DFT results

1. monoclinic Na₂In₂GeSe₆ (space group Cc, #9): r2SCAN meta-GGA cell volume 1294 Å³, number of atoms in the cell 44
2. β-CdTeO₃ (space group Pnma, #62): r2SCAN meta-GGA cell volume 1210 Å³, number of formula units Z 16, volume per atom 15.12 Å³